First-principles data

chalcopyrite SnBeAs2
functional: AMSET without the carriers' screening of phonons (r²SCAN's bands fitted to HSE06's, with spin-orbit coupling)
Fröhlich scattering fraction for holes in the impurity-free crystal at 900 K: 89 %
p-type power factor anisotropy at 900 K (AMSET, best-axis peak over worst-axis value at the same doping): 1.1
AMSET best-axis power factor S²σ at optimal hole doping at 900 K: 57.6 μW/(cm K²)
AMSET-predicted p-type electrical conductivity at a carrier density of 10¹⁹ cm⁻³ and T = 900 K: 107 S/cm
AMSET-calculated mobility at 900 K for a hole concentration of 10¹⁹ cm⁻³: 67 cm2/V·s